Formula  Space group  System  Theory  Remark  Result
Co6Zn2CN  P4/mmm  -  DFT (r2SCAN)  -  resistivity × MFP, worst axis 16.5 ×10⁻¹⁶ Ω m²; degree of spin polarization of the current 18 %
Ag2AuTaS4  Pmn21  -  hybrid DFT (HSE06)  relaxed again to an a axis 8% longer than its try's  maximum phonon frequency ω<sub>max</sub> at Γ (HSE06, no NAC) 442 1/cm
Ge<sub>2</sub>V<sub>2</sub>O<sub>7</sub>  C2/c  -  r²SCAN+U  -  V NQCC (absolute value) 11.7 MHz; highest NQR transition frequency for V 2.32 MHz
LaScMg6  P4/mmm  -  DFT (r2SCAN)  -  ħω_p (intraband, unscreened) 3.35 eV; lowest principal unscreened plasma frequency 3.25 eV; lowest-energy plasmon 11.08 eV; negative of the ratio of the real to the imaginary part of the permittivity at 633 nm 0.39; α<sub>s</sub> (opaque sample) 37 %; luminous transmittance T<sub>lum</sub> for a 10 nm thin film 32 %
hafnium germanate (HfGeO<sub>4</sub>)  I4<sub>1</sub>md  -  G0W0@r²SCAN (with r²SCAN's spin-orbit coupling added)  -  calculated E<sub>g</sub>^dir (G0W0+SOC) 4.29 eV; calculated difference between the direct and fundamental band gaps (G0W0+SOC) 0.00 eV
HfZrSn2Se8  P3m1  S substituting for Se (site 7 of 8), 1 in 32  r²SCAN+D3(BJ)  -  calculated largest gap near E<sub>F</sub> 0.716 eV; calculated HOMO-LUMO gap 0.716 eV
Ti3Pd  Pm-3n  -  DFT (r2SCAN)  -  shortest Ti–Ti distance 2.53 Å; shortest Ti–Pd distance 2.83 Å
NdTe(100) (Fm-3m)/AlGaN<sub>2</sub>(010) (Pmc2<sub>1</sub>) [wurtzite (10-10)] interface  -  -  r²SCAN+rVV10  this method failed a lab check: work of separation  ideal work of separation (W<sub>sep</sub>) 1.35 J/m2